Computed values

Within r2SCAN, Fe2Co3Zn (space group Cmmm) is found to have a formation energy per atom of -0.11 eV atom⁻¹. Within PBE+D3, Ba2YCu4O8 (space group Cmmm) is found to have a formation energy per atom of -1.70 eV atom⁻¹.